Simulation summary

DFT (r2SCAN) run on orthorhombic Ca3AuGa2 (#65) finished: real part of the dielectric function at 633 nm = -9.7, Im(ε) at 633 nm = 10
DFT (r2SCAN) run on orthorhombic Zr5Si2As2 (#64) finished: B_0 = 136 GPa